HSE06 hybrid DFT run on Zn4LaCd [P4/mmm] finished: unit cell volume = 119.6 Å³, number of atoms in the cell = 6
r2SCAN meta-GGA run on Sm-type Li finished: unit cell volume (hexagonal axes) = 186.5 Å³, number of atoms in the cell = 9
DFT (PBEsol) run on ScPtAg [I4mm] finished: unit cell volume = 103.4 Å³, number of atoms in the cell = 6
r²SCAN+D4 run on CaC2-type LuC2 [I4/mmm] finished: unit cell volume = 75.54 Å³, number of formula units Z = 2, volume per atom = 12.59 Å³
r2SCAN meta-GGA run on Tc2B2C [P63/mmc] finished: unit cell volume (Z = 2) = 92.60 Å³
MACE-MPA-0 (machine-learned potential) run on VNiGa [I4mm] finished: unit cell volume (Z = 2) = 76.39 Å³, volume per atom = 12.73 Å³
DFT-LDA run on TaTiZnGa [I-4m2] finished: unit cell volume = 118.6 Å³, number of atoms in the cell = 8, volume per atom = 14.82 Å³
DFT (PBEsol) run on Pb3TiZr2O9 [Cmmm] finished: unit cell volume = 407.5 Å³, number of formula units Z = 2, volume per atom = 13.58 Å³
HSE06 hybrid DFT run on Sr4Pb3O10 [I4/mmm] finished: unit cell volume = 524.5 Å³, number of atoms in the cell = 34, volume per atom = 15.43 Å³
DFT-LDA run on In4AsP3 [P-43m] finished: unit cell volume (8 atoms) = 202.8 Å³, volume per atom = 25.36 Å³
r2SCAN meta-GGA run on NaCrS2 [P-3m1] finished: unit cell volume (4 atoms) = 71.93 Å³
HSE06 hybrid DFT run on YAgSe2 [P-3m1] finished: unit cell volume = 96.95 Å³, number of formula units Z = 1
r2SCAN meta-GGA run on SiO2 [Pnma] finished: unit cell volume = 100.8 Å³, number of formula units Z = 4
DFT-LDA run on Ag2GaAlO4 [P-3m1] finished: unit cell volume = 89.41 Å³, number of formula units Z = 1
r2SCAN meta-GGA run on Hf3TaSiGe [Aem2] finished: unit cell volume = 434.2 Å³, number of atoms in the cell = 24
r2SCAN meta-GGA run on MoCrAl3Si [C2] finished: unit cell volume = 172.7 Å³, number of atoms in the cell = 12
HISS run on MoCo3Si4 [R3] finished: unit cell volume (hexagonal axes, 24 atoms) = 275.3 Å³
DFT (PBEsol) run on Ti2FeIr2PdZn2 [P-4m2] finished: unit cell volume = 108.0 Å³, number of formula units Z = 1
DFT-LDA run on Ga2NP [P3m1] finished: unit cell volume (12 atoms) = 172.6 Å³
DFT-LDA run on bcc Fe finished: unit cell volume = 20.99 Å³, number of atoms in the cell = 2, volume per atom = 10.50 Å³
Stillinger-Weber (force field) run on zinc blende GaN finished: unit cell volume (Z = 4) = 91.87 Å³
MACE-MPA-0 (machine-learned potential) run on La4Y2O9 [R3] finished: unit cell volume (hexagonal axes) = 706.4 Å³, number of formula units Z = 3
r²SCAN+rVV10 run on K2CuP [Cmcm] finished: unit cell volume (16 atoms) = 406.9 Å³
HSE06 hybrid DFT run on B2O3 [Fdd2] finished: unit cell volume = 521.6 Å³, number of atoms in the cell = 40
r²SCAN+D4 run on hexagonal FeGe [P6/mmm] finished: unit cell volume = 87.06 Å³, number of formula units Z = 3
HSE06 hybrid DFT run on Pd2HfGa [Fm-3m] finished: unit cell volume = 260.5 Å³, number of atoms in the cell = 16, volume per atom = 16.28 Å³
r²SCAN+rVV10 run on CuAu2InO6 [C2/c] finished: unit cell volume (Z = 4) = 507.2 Å³
r2SCAN meta-GGA run on zinc blende BeO finished: unit cell volume = 54.72 Å³, number of formula units Z = 4
r2SCAN meta-GGA run on Sr2Cu3AuAl4 [P-4m2] finished: unit cell volume = 197.1 Å³, number of atoms in the cell = 10
r²SCAN+U run on Li6Mn5O10 [Cm] finished: unit cell volume = 417.1 Å³, number of atoms in the cell = 42, volume per atom = 9.930 Å³
r2SCAN meta-GGA run on alpha-BaAlF5 finished: unit cell volume = 375.5 Å³, number of atoms in the cell = 28, volume per atom = 13.41 Å³
PET-OMat-S (machine-learned potential) run on In3Ga2Sb5 [R3m] finished: unit cell volume (hexagonal axes) = 1019 Å³, number of atoms in the cell = 30